With r2SCAN+rVV10 with HSE06 band edges, we obtain for Sr<sub>2</sub>Ta<sub>2</sub>O<sub>7</sub>(010) on LiAlSi(100) a valence band offset ΔE<sub>v</sub> (positive if lower in the substrate) of -4.07 eV and a conduction band offset ΔE<sub>c</sub> (positive if lower in the substrate) of -0.172 eV.
With r2SCAN+rVV10 with HSE06 band edges, we obtain for Ca<sub>2</sub>Ta<sub>2</sub>O<sub>7</sub>(100) on CaWO<sub>4</sub>(001) a valence band offset ΔE<sub>v</sub> (positive if lower in the substrate) of 1.35 eV and a conduction band offset ΔE<sub>c</sub> (positive if lower in the substrate) of -0.523 eV.
Calculations on AlAs(110) on InGaP<sub>2</sub>(100) [zincblende (110)], lattice match 3 with r2SCAN+rVV10 with dielectric-dependent hybrid r2SCAN band edges (remark: this method missed its lab check) yield a valence band offset ΔE<sub>v</sub> (positive if lower in the substrate) of -0.28 eV and a conduction band offset ΔE<sub>c</sub> (positive if lower in the substrate) of 0.06 eV.
Calculations on P63mc ZnO(10-10) on R-3c RhF3(01-12) with r2SCAN+rVV10 with HSE06 band edges yield a valence band offset ΔE<sub>v</sub> (positive if lower in the substrate) of 0.32 eV and a conduction band offset ΔE<sub>c</sub> (positive if lower in the substrate) of -0.36 eV.
Calculations on I-42d AgInSe2(101) on I-42d AgInS2(101) with r2SCAN+rVV10 with dielectric-dependent hybrid r2SCAN band edges (remark: not checked against measurements) yield a valence band offset ΔE<sub>v</sub> (positive if lower in the substrate) of 0.42 eV and a conduction band offset ΔE<sub>c</sub> (positive if lower in the substrate) of -0.30 eV.
With r2SCAN+rVV10 with HSE06 band edges, we obtain for tetragonal GeO<sub>2</sub>(100) on InS(010) a valence band offset ΔE<sub>v</sub> (positive if lower in the substrate) of -2.07 eV and a conduction band offset ΔE<sub>c</sub> (positive if lower in the substrate) of -0.21 eV.
With r2SCAN+rVV10 with HSE06 band edges, we obtain for Pn-3m SiC2N4(111) on F-43m CdTe(111)A, fit 4 a valence band offset ΔE<sub>v</sub> (positive if lower in the substrate) of -1.20 eV and a conduction band offset ΔE<sub>c</sub> (positive if lower in the substrate) of 3.07 eV.
With r2SCAN+rVV10 with HSE06 band edges, we obtain for ZnSnAs<sub>2</sub>(100) on MgGeP<sub>2</sub>(001) (remark: not checked against measurements) a valence band offset ΔE<sub>v</sub> (positive if lower in the substrate) of 0.83 eV and a conduction band offset ΔE<sub>c</sub> (positive if lower in the substrate) of -0.61 eV.
With r2SCAN+rVV10 with HSE06 band edges, we obtain for hexagonal MoS<sub>2</sub>(0001) on AlGaAs<sub>2</sub>(112) [zincblende (110)] a valence band offset ΔE<sub>v</sub> (positive if lower in the substrate) of -0.23 eV and a conduction band offset ΔE<sub>c</sub> (positive if lower in the substrate) of -0.53 eV.
With r2SCAN+rVV10 with dielectric-dependent hybrid r2SCAN band edges, we obtain for AlInAs<sub>2</sub>(100) [zincblende (110)] on CuBr(110) (remark: not checked against measurements) a valence band offset ΔE<sub>v</sub> (positive if lower in the substrate) of 0.96 eV and a conduction band offset ΔE<sub>c</sub> (positive if lower in the substrate) of -0.12 eV.
Calculations on PbSe(110) on Ba<sub>4</sub>Ta<sub>2</sub>O<sub>9</sub>(0001) with r2SCAN+rVV10 with HSE06 band edges yield a valence band offset ΔE<sub>v</sub> (positive if lower in the substrate) of 2.60 eV.
Calculations on rhombohedral Ga<sub>2</sub>O<sub>3</sub>(0001) on TeO<sub>2</sub>(101) with r2SCAN+rVV10 with HSE06 band edges yield a valence band offset ΔE<sub>v</sub> (positive if lower in the substrate) of 0.18 eV and a conduction band offset ΔE<sub>c</sub> (positive if lower in the substrate) of 0.69 eV.
Calculations on NaMgAs(001) on SiO<sub>2</sub>(001) [I-42d] with r2SCAN+rVV10 with HSE06 band edges yield a valence band offset ΔE<sub>v</sub> (positive if lower in the substrate) of 4.73 eV and a conduction band offset ΔE<sub>c</sub> (positive if lower in the substrate) of -1.34 eV.
Calculations on CaF<sub>2</sub>(110) on hexagonal GaN(11-20), lattice match 3 with r2SCAN+rVV10 with HSE06 band edges yield a valence band offset ΔE<sub>v</sub> (positive if lower in the substrate) of -4.27 eV and a conduction band offset ΔE<sub>c</sub> (positive if lower in the substrate) of 2.02 eV.
Calculations on SnSb<sub>2</sub>Te<sub>4</sub>(0001) on KErTe<sub>2</sub>(0001) with r2SCAN+rVV10 with HSE06 band edges (remark: 4f levels left out) yield a valence band offset ΔE<sub>v</sub> (positive if lower in the substrate) of -0.58 eV and a conduction band offset ΔE<sub>c</sub> (positive if lower in the substrate) of -2.00 eV.
With r2SCAN+rVV10 with HSE06 band edges, we obtain for TlErS<sub>2</sub>(0001) on Ba<sub>2</sub>ZnSb<sub>2</sub>(110) (remark: 4f levels left out) a valence band offset ΔE<sub>v</sub> (positive if lower in the substrate) of -1.11 eV and a conduction band offset ΔE<sub>c</sub> (positive if lower in the substrate) of 0.08 eV.